First-principles data

| formula | symmetry | method | energy separation between the two highest valence bands [eV] |
|---|---|---|---|
| ReCdO4Cl | C2/m, No. 12 | r2SCAN meta-GGA | 0.08 |
| InTlLi2Te4 | I-4, No. 82 | r2SCAN+rVV10 | 0.01 |
| WCu6SiS8 | P63mc, No. 186 | r2SCAN meta-GGA | 0.00 |
| CaZrN2 | R-3m | r2SCAN meta-GGA | 0.00 |
| RbInHfF6 | P-31c | r2SCAN meta-GGA | 0.92 |
| KNa2BiCl6 | R3 | r2SCAN+rVV10 | 0.54 |
| neodymium oxychloride (NdOCl) | P4/nmm, No. 129 | r2SCAN meta-GGA | 0.00 |
| lead monoxide (PbO) | I4/m, No. 87 | r2SCAN+rVV10 | 0.92 |
| RbZnBP2O8 | P-1 | r2SCAN meta-GGA | 0.00 |
| C12H14BrNO2 | P21, No. 4 | r2SCAN+rVV10 | 0.07 |
| ZnY2Te4 | Pnma, No. 62 | r2SCAN+rVV10 | 0.00 |
| PdCs2BrCl3 | Amm2, No. 38 | r2SCAN+rVV10 | 0.02 |
| C15H12N4O2 | P-1, No. 2 | r2SCAN+rVV10 | 0.03 |
| BiSr2LiS4 | Imma, No. 74 | r2SCAN meta-GGA | 0.03 |
| Tl6SBr4 | P4/mnc | r2SCAN+rVV10 | 0.45 |
| In5AgSe8 | P-42m, No. 111 | r2SCAN+rVV10 | 0.00 |